Calculations on calcium lanthanum gallium sulfide (CaLaGa3S7) [P21, monoclinic] with the Bethe-Salpeter equation for an X-ray absorption spectrum (on r²SCAN's bands) (remark: at one of S's 7 sites) yield a BSE-calculated cross-section σ at the first peak of the sulfur K-edge NEXAFS spectrum of 0.24 Mb.